Calculated properties

According to HSE06 + spin-orbit coupling, conduction electrons in α-magnesium sesquicarbide has a 900 K Seebeck coefficient when doped to 1e+18 carriers per cubic centimeter of -627 μV K⁻¹, a 900 K Seebeck coefficient when doped to 1e+19 carriers per cubic centimeter of -429 μV K⁻¹, a 900 K Seebeck coefficient when doped to 1e+20 carriers per cubic centimeter of -236 μV K⁻¹ and a 900 K Seebeck coefficient when doped to 1e+21 carriers per cubic centimeter of -84 μV K⁻¹.